## Fe3RuSi4Sr2 [#1], double counting: fixed, bands: r2scan, kelvin: 600
r²SCAN+DMFT at 600 K with a fixed double counting, paramagnetic results
calculated paramagnetic-phase band gap from dynamical mean-field theory: 0.0 eV
maximum persistent local magnetic moment along one axis in the paramagnetic state (DMFT): 0.97 Bohr magnetons
largest instantaneous local magnetic moment along one axis from DMFT: 1.95 Bohr magnetons